{"formula": "ScTi6W", "sg": "P-6m2", "xc": "PBEsol", "volume of the unit cell [Å³]": 136.1, "number of atoms in the cell": 8, "volume per atom [Å³]": 17.02}
{"formula": "Sc6InBi2S3", "sg": "C2/m", "xc": "PBEsol", "volume of the unit cell [Å³]": 497.8, "number of formula units Z": 2, "volume per atom [Å³]": 20.74}
{"formula": "Hf2PtCu", "sg": "P4/mmm", "xc": "MACE-MPA-0 (machine-learned potential)", "volume of the unit cell [Å³]": 71.27, "number of atoms in the cell": 4, "volume per atom [Å³]": 17.82}
{"formula": "YInW2O8", "sg": "P-3m1", "xc": "r²SCAN", "volume of the unit cell (12 atoms) [Å³]": 232.4}